Computed values

| formula | space group | case | method | remark | equilibrium charge state over the whole gap [e] |
|---|---|---|---|---|---|
| InGaZnO4 | P2/m | F on O's site, an ordered alloy | hybrid DFT (HSE06) | shallow levels aren't counted | 1 |